When Ge2SiC (space group No. 115) (under 3 GPa) is calculated with DFT (PBEsol), the V/N is 15.9 Å3/atom. We ran HSE06+D3 on MgAs2Te4 (space group No. 166) and found that its calculated smallest direct band-gap energy Eg,dir is 0.88 eV, its D_calc is 6.29 g/cm3 and its ΔE vs. competing phases is 56 meV per atom.